GeIr2Mg4Sn (P-6m2, #187) | DFT-r2SCAN | unscreened Drude ħω_p: 4.92 eV | lowest of the three principal unscreened plasma energies: 1.90 eV | lowest plasmon energy ħω_pl: 15.21 eV | solar energy absorption of an opaque layer: 49 % | daylight transmittance of a 10 nm film: 35 % | hyperbolic bandwidth: 0.16 eV
HfInNb2 (Imm2, #44) | DFT-r2SCAN | unscreened Drude ħω_p: 3.70 eV | lowest of the three principal unscreened plasma energies: 2.94 eV | lowest plasmon energy ħω_pl: 16.81 eV | negative of the ratio of the real to the imaginary part of the permittivity at 633 nm: 0.16 | solar energy absorption of an opaque layer: 41 % | daylight transmittance of a 10 nm film: 24 %